DFT results

NaAlSnP2 in R3m
functional: r2SCAN+rVV10
total magnetic moment: 0.00 μB per formula unit

CuAlCOCl4 in P-1
functional: r2SCAN+rVV10
total magnetic moment: 0.00 μB per formula unit